DFT results

Calculations on the palladium zinc bismuth arsenide Pd7ZnBi2As2 [C2/m, monoclinic] with r2SCAN meta-GGA yield an orbital-resolved DOS at E_F for Pd 4d (eV⁻¹ per Pd atom) of 0.24, an orbital-resolved DOS at E_F for Zn 3d (eV⁻¹ per Zn atom) of 0.010, an orbital-resolved DOS at E_F for Bi 6s (eV⁻¹ per Bi atom) of 0.032, an orbital-resolved DOS at E_F for Bi 6p (eV⁻¹ per Bi atom) of 0.64, an orbital-resolved DOS at E_F for As 4s (eV⁻¹ per As atom) of 0.042 and an orbital-resolved DOS at E_F for As 4p (eV⁻¹ per As atom) of 0.52.
With r2SCAN meta-GGA, we obtain for Ca2NiCu3Sb4 [P-4m2] an orbital-resolved DOS at E_F for Ca 3d (eV⁻¹ per Ca atom) of 0.22, an orbital-resolved DOS at E_F for Ni 3d (eV⁻¹ per Ni atom) of 0.86, an orbital-resolved DOS at E_F for Cu 3d (eV⁻¹ per Cu atom) of 0.11, an orbital-resolved DOS at E_F for Sb 5s (eV⁻¹ per Sb atom) of 0.034 and an orbital-resolved DOS at E_F for Sb 5p (eV⁻¹ per Sb atom) of 0.43.
With r2SCAN meta-GGA, we obtain for the Er-Zn-In compound ErZnIn [P63/mmc, hexagonal] an orbital-resolved DOS at E_F for Er 5d (eV⁻¹ per Er atom) of 1.19, an orbital-resolved DOS at E_F for Zn 3d (eV⁻¹ per Zn atom) of 0.021, an orbital-resolved DOS at E_F for In 5s (eV⁻¹ per In atom) of 0.009 and an orbital-resolved DOS at E_F for In 5p (eV⁻¹ per In atom) of 0.40.
Calculations on the titanium manganese germanide TiMnGe [P-62m, hexagonal] with r2SCAN meta-GGA yield an orbital-resolved DOS at E_F for Ti 3d (eV⁻¹ per Ti atom) of 0.50, an orbital-resolved DOS at E_F for Mn 3d (eV⁻¹ per Mn atom) of 0.33, an orbital-resolved DOS at E_F for Ge 4s (eV⁻¹ per Ge atom) of 0.007 and an orbital-resolved DOS at E_F for Ge 4p (eV⁻¹ per Ge atom) of 0.18.
Calculations on the Ba-In-Ga compound Ba8InGa2 [Imm2, orthorhombic] with r2SCAN meta-GGA yield an orbital-resolved DOS at E_F for Ba 5d (eV⁻¹ per Ba atom) of 0.47, an orbital-resolved DOS at E_F for In 5s (eV⁻¹ per In atom) of 0.008, an orbital-resolved DOS at E_F for In 5p (eV⁻¹ per In atom) of 0.63, an orbital-resolved DOS at E_F for Ga 4s (eV⁻¹ per Ga atom) of 0.016 and an orbital-resolved DOS at E_F for Ga 4p (eV⁻¹ per Ga atom) of 0.92.
Calculations on the calcium copper silicide CaCu4Si3 [P4/mmm, tetragonal] with r2SCAN meta-GGA yield an orbital-resolved DOS at E_F for Ca 3d (eV⁻¹ per Ca atom) of 0.31, an orbital-resolved DOS at E_F for Cu 3d (eV⁻¹ per Cu atom) of 0.14 and an orbital-resolved DOS at E_F for Si 3p (eV⁻¹ per Si atom) of 0.45.
With r2SCAN meta-GGA, we obtain for the Ca-Mg-In compound Ca3Mg2In [Cmmm, orthorhombic] an orbital-resolved DOS at E_F for Ca 3d (eV⁻¹ per Ca atom) of 0.57, an orbital-resolved DOS at E_F for In 5s (eV⁻¹ per In atom) of 0.030 and an orbital-resolved DOS at E_F for In 5p (eV⁻¹ per In atom) of 0.52.
Calculations on Cs2OsP2 [Ibam] with r2SCAN+rVV10 yield an orbital-resolved DOS at E_F for Os 5d (eV⁻¹ per Os atom) of 0.98 and an orbital-resolved DOS at E_F for P 3p (eV⁻¹ per P atom) of 0.65.
Calculations on the sodium strontium tungsten oxide NaSr2WO6 [P21/c, monoclinic] with r2SCAN meta-GGA yield an orbital-resolved DOS at E_F for Sr 4d (eV⁻¹ per Sr atom) of 0.018, an orbital-resolved DOS at E_F for W 5d (eV⁻¹ per W atom) of 0.006 and an orbital-resolved DOS at E_F for O 2p (eV⁻¹ per O atom) of 0.24.
With r2SCAN meta-GGA, we obtain for the Y-Pd-Pt-Al compound Y2Pd3PtAl4 [P-4m2, tetragonal] an orbital-resolved DOS at E_F for Y 4d (eV⁻¹ per Y atom) of 1.07, an orbital-resolved DOS at E_F for Pd 4d (eV⁻¹ per Pd atom) of 0.28, an orbital-resolved DOS at E_F for Pt 5d (eV⁻¹ per Pt atom) of 0.38 and an orbital-resolved DOS at E_F for Al 3p (eV⁻¹ per Al atom) of 0.61.
With r2SCAN meta-GGA, we obtain for the La-Cu-Ga compound La3Cu4Ga4 [Immm, orthorhombic] an orbital-resolved DOS at E_F for La 5d (eV⁻¹ per La atom) of 1.22, an orbital-resolved DOS at E_F for La 4f (eV⁻¹ per La atom) of 0.10, an orbital-resolved DOS at E_F for Cu 3d (eV⁻¹ per Cu atom) of 0.16, an orbital-resolved DOS at E_F for Ga 4s (eV⁻¹ per Ga atom) of 0.024 and an orbital-resolved DOS at E_F for Ga 4p (eV⁻¹ per Ga atom) of 0.84.
With r2SCAN meta-GGA, we obtain for AgGa3(BO3)4 [R32] an orbital-resolved DOS at E_F for Ag 4d (eV⁻¹ per Ag atom) of 0.45, an orbital-resolved DOS at E_F for Ga 4s (eV⁻¹ per Ga atom) of 0.002, an orbital-resolved DOS at E_F for Ga 4p (eV⁻¹ per Ga atom) of 0.004, an orbital-resolved DOS at E_F for B 2p (eV⁻¹ per B atom) of 0.003 and an orbital-resolved DOS at E_F for O 2p (eV⁻¹ per O atom) of 0.14.